Calculated properties

Ti$_{2}$MnAl (P4/mmm, no. 123) by r2SCAN => N(E$_{F}$) 0.32 per eV per atom